With r²SCAN + SOC, we obtain for Zn₂PtO₄ (Imma, no. 74) a valence spin splitting of 0.00 meV, a valence spin splitting coefficient α of 0.00 eV Å, a conduction spin splitting of 0.00 meV and a conduction spin splitting coefficient α of 0.00 eV Å.

With DFT-r2SCAN, we obtain for Zr₃TiRh₂ (P4/mmm, no. 123) a mean Bader charge (Zr) of 1.07 e, a mean Bader charge (Ti) of 0.15 e and a mean Bader charge (Rh) of -1.68 e.

Calculations on YNiAl4Ge2 (R-3m) with DFT-PBEsol yield an elastic constant C33 of 164.9 GPa, an elastic constant C44 of 61.43 GPa, a Poisson's ratio (Hill average) of 0.237, a longitudinal speed of sound in a polycrystal of 6.135 km/s, a transverse speed of sound in a polycrystal of 3.602 km/s and an elastic Debye temperature of 452.0 K.

Calculations on LaMn₅Ge₃ (Cmcm, no. 63) with DFT-r2SCAN yield an electrons per atom (filled shells, Ge 4s) of 1.5, a band centre from the Fermi level (filled shells, Ge 4s) of -9.25 eV, an electrons per atom (filled shells, Ge 4p) of 3.5 and a band centre from the Fermi level (filled shells, Ge 4p) of -3.17 eV.

Calculations on Li₂Fe₃SnO₈ (Cc, no. 9) with r²SCAN+U (remark: without LO-TO splitting) yield a highest zone-center phonon frequency of 723 cm-1.

With DFT-r2SCAN, we obtain for RbSbSeO₆ (P312, no. 149) an energy above hull of 64 meV/atom, a cohesive energy of 3.77 eV/atom, a density of 4.47 g/cm³ and a formation energy with spin-orbit coupling of -1.228 eV/atom.

Calculations on DyMgAl (P6̄2m, no. 189) with DFT-r2SCAN (remark: 4f moments left out) yield a net magnetic moment of 0.00 μB/atom.

Calculations on PuSe₂I₂ (P1̄, no. 2) with r²SCAN+rVV10 yield an energy above hull of 14 meV/atom, a cohesive energy of 3.48 eV/atom, a density of 6.23 g/cm³ and a formation energy with spin-orbit coupling of -1.076 eV/atom.